Calculated properties

crystal; case; functional; remark; computed optical gap [eV]
h-terbium indate; geometry optimized with r2SCAN; r²SCAN with independent particles and HSE06's gap, where absorption reaches 1 per μm; "by direct transitions alone, 0.31 eV above the indirect gap; 4f levels left out"; 3.84